{"compound": "YScCr2O6", "space_group": "R3, No. 146", "method": "r²SCAN+U", "shear modulus G [GPa]": 89.5, "Young modulus [GPa]": 231, "Poisson's coefficient ν": 0.29, "density [g/cm3]": 5.07, "incompressibility K [GPa]": 173, "universal anisotropy index A^U": 0.37}
{"compound": "Li3VO4 (lithium orthovanadate)", "space_group": "I-42m, No. 121", "method": "PBEsol", "polycrystalline shear modulus in the Voigt-Reuss-Hill approximation [GPa]": 35.81, "Young's modulus E in the Hill approximation [GPa]": 91.52, "elastic stiffness constant C11 [GPa]": 101.6, "elastic stiffness constant C12 [GPa]": 49.49, "elastic stiffness constant C13 [GPa]": 54.98}
{"compound": "In0.4375Al0.4375Ga0.125P/GaAs heterojunction, (001) orientation, at the in-plane lattice constant of GaAs", "method": "HSE06 with spin–orbit coupling", "VBO (In0.4375Al0.4375Ga0.125P relative to GaAs) [eV]": -0.721, "calculated bandgap of In0.4375Al0.4375Ga0.125P [eV]": 2.164, "calculated bandgap of GaAs [eV]": 1.304}
{"compound": "InHCl", "space_group": "I4/mmm", "method": "r²SCAN+rVV10", "conduction-band effective mass [mₑ]": 0.69}